DFT results

[DFT-r2SCAN] AlB3P2As2 in Cmm2: unit cell volume (Z = 2) = 237.9 Å³
[MACE-MPA-0 (machine-learned potential)] Hf4AgPd3Cu4 in I4mm: volume of the conventional unit cell (24 atoms) = 396.0 Å³
[rev-vdW-DF2] Sb6SeS5 in P1: cell volume (Z = 1) = 320.7 Å³
[DFT-r2SCAN] HfAu2O5 in I41/amd: unit cell volume = 385.3 Å³, number of formula units Z = 4
[DFT-r2SCAN] Ti2Pt2GePb in R3m: unit cell volume (hexagonal axes, Z = 3) = 344.7 Å³, volume per atom = 19.15 Å³
[DFT-PBEsol] Ag3Se2 in P-421m: volume of the unit cell = 220.6 Å³, number of atoms in the cell = 10, volume per atom = 22.06 Å³
[DFT-PBEsol] Sn6Ba in Cmcm: conventional cell volume (28 atoms) = 929.0 Å³
[rVV10] C10Cl8 in P21/c: cell volume V (36 atoms) = 639.1 Å³
[DFT-PBE] Be2PrSi2 in I4/mmm: unit-cell volume = 158.0 Å³, number of atoms in the cell = 10, volume per atom = 15.80 Å³
[DFT-PBEsol] CuCoRu6 in Pm-3: unit cell volume (Z = 1) = 104.6 Å³
[SevenNet-l3i5 (machine-learned potential)] Ir7Ti5 in P-3m1: cell volume V (Z = 1) = 190.7 Å³
[r2SCAN+rVV10] AuLiTe in F-43m: volume of the unit cell = 263.5 Å³, number of atoms in the cell = 12, volume per atom = 21.96 Å³
[OFR2] BaPt3Cu2 in P6/mmm: cell volume (6 atoms) = 106.2 Å³
[vdW-DF3-opt2] Ti2La2O7 in P21: cell volume V (44 atoms) = 555.7 Å³, volume per atom = 12.63 Å³
[DFT-PBEsol] SnPt2Re2Sb in R3m: volume of the conventional unit cell (hexagonal axes) = 346.1 Å³, number of formula units Z = 3, volume per atom = 19.23 Å³
[DFT-r2SCAN] ordered Zn0.5Hg0.5Se0.5Te0.5 in P3m1: volume of the conventional unit cell = 231.6 Å³, number of atoms in the cell = 8